Simulation summary

Compound; Space group; System; experiment; Functional; Result
LiInGe; F-43m; in the LiInSn lattice; -; optB88-vdW; "Poisson's ratio from the Hill-averaged bulk and shear moduli 0.060; longitudinal sound velocity vl (polycrystalline) 3.085 km s⁻¹; shear sound speed (polycrystalline) 2.111 km s⁻¹; elastic Debye temperature θD 228.5 K"
NaBa2O6I; Fm-3m; -; -; LDA; "Poisson's ratio from the Hill-averaged bulk and shear moduli 0.242; longitudinal sound velocity vl (polycrystalline) 5.562 km s⁻¹; shear sound speed (polycrystalline) 3.244 km s⁻¹; elastic Debye temperature θD 444.5 K"
CaTiIrAl; F-43m; -; -; N12; "Poisson's ratio from the Hill-averaged bulk and shear moduli 0.319; longitudinal sound velocity vl (polycrystalline) 5.021 km s⁻¹; shear sound speed (polycrystalline) 2.590 km s⁻¹; elastic Debye temperature θD 339.0 K"
simple cubic elemental silicon; -; -; "Si (Fd-3m): longitudinal speed of sound 9.04 km/s, transverse speed of sound 5.41 km/s, Debye temperature 640 K (bulk value); Si (diamond cubic, Fd-3m): Poisson's ratio 0.28 (300 K, (100) orientation)"; r2SCAN; "Poisson's ratio from the Hill-averaged bulk and shear moduli 0.370; longitudinal sound velocity vl (polycrystalline) 7.003 km s⁻¹; shear sound speed (polycrystalline) 3.184 km s⁻¹; elastic Debye temperature θD 422.6 K"
gallium(III) antimonide; Pa-3; -; "GaSb (F-43m): Knoop hardness 4.4 GPa, longitudinal speed of sound 4.26 km/s (298 K), transverse speed of sound 2.52 km/s; GaSb (sphalerite, F-43m): Poisson's ratio 0.3; GaSb (zincblende, F-43m): Debye temperature 266 K (300 K)"; r2SCAN; "Poisson's ratio from the Hill-averaged bulk and shear moduli 0.222; estimated Vickers hardness (empirical correlation) 5.357 GPa; longitudinal sound velocity vl (polycrystalline) 4.069 km s⁻¹; shear sound speed (polycrystalline) 2.432 km s⁻¹; elastic Debye temperature θD 268.8 K"